{"compound": "InB3N4", "space_group": "P-6m2", "method": "PET-OMat-S (machine-learned potential)", "volume of the unit cell (Z = 1) [Å³]": 85.21}
{"compound": "NiRhAs6", "space_group": "C2/m", "method": "r2SCAN", "cell volume [Å³]": 598.1, "number of formula units Z": 4, "volume per atom [Å³]": 18.69}
{"compound": "Mg2HfB6", "space_group": "P6/mmm", "method": "r2SCAN", "unit-cell volume (9 atoms) [Å³]": 86.85}
{"compound": "ZrCrB8", "space_group": "Pmmm", "method": "r2SCAN", "unit cell volume (10 atoms) [Å³]": 94.20}
{"compound": "MoP2", "space_group": "C2/m", "method": "HSE06", "cell volume V [Å³]": 171.3, "number of atoms in the cell": 12}
{"compound": "Ba4Bi2O", "space_group": "I4mm", "method": "r²SCAN+rVV10", "unit cell volume (Z = 2) [Å³]": 519.1}
{"compound": "C7H13N13O5", "space_group": "P-1", "method": "r²SCAN+rVV10", "volume of the unit cell [Å³]": 709.8, "number of atoms in the cell": 76}
{"compound": "Ba4SnS5", "space_group": "I4", "method": "r²SCAN+rVV10", "unit cell volume (20 atoms) [Å³]": 626.0}
{"compound": "TaAl2", "space_group": "I4/mmm", "method": "PBEsol", "cell volume V [Å³]": 98.13, "number of atoms in the cell": 6}
{"compound": "MgZn5O6", "space_group": "P3m1", "method": "PBEsol+U", "cell volume (Z = 1) [Å³]": 130.4}
{"compound": "BeZnGe2N4", "space_group": "Aem2", "method": "PBEsol", "remark": "doubtful: it relaxed to a cell whose proportions differ from the given one's by over 8%", "unit cell volume [Å³]": 331.6, "number of formula units Z": 4, "volume per atom [Å³]": 10.36}
{"compound": "GeSi2", "space_group": "Imma", "method": "PBEsol", "volume of the conventional unit cell [Å³]": 250.4, "number of atoms in the cell": 12}
{"compound": "PbSnF8", "space_group": "C2/m", "method": "r2SCAN", "cell volume V [Å³]": 290.6, "number of atoms in the cell": 20, "volume per atom [Å³]": 14.53}
{"compound": "zirconium digermanide", "space_group": "P4/nmm", "method": "rSCAN", "volume of the unit cell (6 atoms) [Å³]": 114.0}
{"compound": "SrIrZnCd", "space_group": "Cm", "method": "PBEsol", "unit cell volume [Å³]": 189.7, "number of formula units Z": 2, "volume per atom [Å³]": 23.71}
{"compound": "Pb2SSe", "space_group": "R-3m", "method": "LDA", "conventional cell volume (hexagonal axes, 12 atoms) [Å³]": 316.1}
{"compound": "beta-Y2NCl3", "space_group": "C2/m", "method": "LDA", "unit cell volume (24 atoms) [Å³]": 497.8, "volume per atom [Å³]": 20.74}
{"compound": "Co3Si", "space_group": "I4/mmm", "method": "SevenNet-0 (machine-learned potential)", "cell volume [Å³]": 85.55, "number of atoms in the cell": 8}
{"compound": "PbVAsO6", "space_group": "P312", "method": "PBEsol", "unit cell volume [Å³]": 114.0, "number of formula units Z": 1}
{"compound": "Mn3Ga", "space_group": "Pm-3m", "method": "revTPSS", "unit cell volume (Z = 1) [Å³]": 46.78}
{"compound": "LaLuNb2O8", "space_group": "Cm", "method": "PBEsol", "volume of the unit cell [Å³]": 316.4, "number of atoms in the cell": 24, "volume per atom [Å³]": 13.18}
{"compound": "GaVC2", "space_group": "R3m", "method": "PBEsol", "conventional cell volume (hexagonal axes) [Å³]": 145.0, "number of atoms in the cell": 12}
{"compound": "BaPtZnGa", "space_group": "R3m", "method": "PBE", "unit-cell volume (hexagonal axes, Z = 3) [Å³]": 300.0, "volume per atom [Å³]": 25.00}
{"compound": "KNaMgTiO4", "space_group": "I-4", "method": "r2SCAN", "volume of the conventional unit cell [Å³]": 232.8, "number of formula units Z": 2}
{"compound": "BiPTe2S", "space_group": "P2/m", "method": "HSE06+D3(BJ)", "unit cell volume (10 atoms) [Å³]": 260.9}
{"compound": "Ca3Ag3Zn", "space_group": "C2/m", "method": "r2SCAN", "conventional cell volume (28 atoms) [Å³]": 698.3}
{"compound": "Cs2MgCrH6", "space_group": "P-3m1", "method": "LDA", "volume of the conventional unit cell [Å³]": 159.9, "number of formula units Z": 1}
{"compound": "Ga2Si5O13", "space_group": "C2/c", "method": "r²SCAN+rVV10", "conventional cell volume (Z = 4) [Å³]": 653.6, "volume per atom [Å³]": 8.170}
{"compound": "alpha-elemental iron", "method": "MEAM (force field)", "volume of the unit cell [Å³]": 23.48, "number of atoms in the cell": 2}
{"compound": "hafnium lead carbide", "space_group": "P6_3/mmc", "method": "r2SCAN", "unit cell volume [Å³]": 143.6, "number of atoms in the cell": 8}
{"compound": "VNi3P3", "space_group": "C2/c", "method": "r²SCAN+rVV10", "volume of the unit cell (Z = 16) [Å³]": 1344}
{"compound": "LaCu2Al3", "space_group": "P6/mmm", "method": "r2SCAN", "unit-cell volume (6 atoms) [Å³]": 105.5}